DFT results

| Crystal | Symmetry | Theory | Reflectance at 450 nm [%] | Reflectance at 550 nm [%] | Reflectance at 633 nm [%] | Reflectance at 650 nm [%] |
|---|---|---|---|---|---|---|
| intermetallic V8Ru | I4/mmm, #139 | r²SCAN | 55 | 59 | 60 | 60 |